Calculated properties

When a vacancy–hafnium defect pair (V_O–Hf_Al) in sapphire (aluminum oxide) is calculated with HSE06 (remark: another spin is within 0.1 eV), the spin magnetic moment in the -1 charge state is 2 μB.

We ran HSE06 on an oxygen divacancy (V_O–V_O) in HfO2 (hafnia) (space group Pca2_1) and found that its spin magnetic moment in the +4 charge state is 0 μB, its spin magnetic moment in the +2 charge state is 0 μB, its spin magnetic moment in the +1 charge state is 1 μB, its spin magnetic moment in the 0 charge state is 0 μB, its spin magnetic moment in the -2 charge state is 0 μB and its spin magnetic moment in the -4 charge state is 0 μB.

We ran HSE06 on a fluorine–fluorine defect pair (F_O–F_O) in anatase titanium dioxide (space group I4_1/amd) and found that its spin magnetic moment in the +2 charge state is 0 μB.

We ran HSE06 on a vacancy–nitrogen defect pair (V_Ga–N_O) in InGaZnO4 (IGZO) (space group P2/m) (ordered alloy) (remark: the host may rearrange around N_O–v_Ga(+1)) and found that its spin magnetic moment in the +1 charge state is 1 μB.

We ran HSE06 on a selenium–nitrogen defect pair (Se_S–N_S) in 2H-molybdenum disulphide (space group P6_3/mmc) (remark: N_S–Se_S(-1) has its parts in two layers) and found that its spin magnetic moment in the -1 charge state is 0 μB.

When a hydrogen–zinc defect pair (H_i–Zn_Ga) in hexagonal gallium nitride is calculated with HSE06, the spin magnetic moment in the 0 charge state is 0 μB.

We ran HSE06 on a fluorine–fluorine defect pair (F_i–F_i) in diamond-cubic germanium (space group Fd-3m) and found that its spin magnetic moment in the 0 charge state is 0 μB and its spin magnetic moment in the -2 charge state is 0 μB.

When an oxygen–nitrogen defect pair (O_Se–N_Se) in 2H-tungsten diselenide (space group P6_3/mmc) is calculated with HSE06, the spin magnetic moment in the 0 charge state is 1 μB and the spin magnetic moment in the -1 charge state is 0 μB.

We ran HSE06 on a vacancy–zinc defect pair (V_Sb–Zn_Ga) in zinc blende gallium antimonide (space group F-43m) (remark: the host may rearrange around Zn_Ga–v_Sb(-2)) and found that its spin magnetic moment in the -2 charge state is 0 μB.

When a substitutional vanadium impurity at the silicon site next to a substitutional chlorine impurity at the carbon site in 4H-silicon carbide (space group P6_3mc) is calculated with HSE06 (remark: another spin is within 0.1 eV), the spin magnetic moment in the +1 charge state is 3 μB and the spin magnetic moment in the 0 charge state is 2 μB.

We ran HSE06 on a fluorine–tin defect pair (F_i–Sn_Si) in α-quartz silica (space group P3_221) (remark: Sn_Si–F_i can rearrange into a lower defect) and found that its spin magnetic moment in the 0 charge state is 1 μB.

When B on Ga's site next to N on As's site in zinc-blende GaAs (space group F-43m) is calculated with HSE06 (remark: B_Ga–N_As(-2) has rearranged away from the named sites), the spin magnetic moment in the -2 charge state is 0 μB.

We ran HSE06 on a vacancy–silicon defect pair (V_Ge–Si_Ge) in quartz-type germania (remark: Si_Ge–v_Ge(0) has rearranged away from the named sites; the host may rearrange around Si_Ge–v_Ge(0); Si_Ge–v_Ge can rearrange into a lower defect) and found that its spin magnetic moment in the 0 charge state is 0 μB.

We ran HSE06 on a hafnium–carbon defect pair (Hf_Ga–C_O) in β-gallium(III) oxide (remark: the host may rearrange around C_O–Hf_Ga(+2)) and found that its spin magnetic moment in the +2 charge state is 1 μB.

When a strontium–aluminum defect pair (Sr_Hf–Al_Hf) in ordered Hf0.5Zr0.5O2 (space group Pc) (ordered alloy) is calculated with HSE06 (remark: the host may rearrange around Al_Hf–Sr_Hf(0)), the spin magnetic moment in the 0 charge state is 1 μB.

When a nitrogen–fluorine defect pair (N_O–F_O) in rhombohedral LAO (space group R-3c) is calculated with HSE06 (remark: the host may rearrange around F_O–N_O(+2)), the spin magnetic moment in the +2 charge state is 0 μB.